First-principles data

Formula  Space group  Theory  Shifted height of the branch point above the conduction-band bottom [eV]
InMg2BiO6  #146  derived from HSE06 and from an estimate of the branch point (r²SCAN)  1.060
In2MgGeN4  #121  derived from HSE06 and from an estimate of the branch point (r²SCAN)  0.11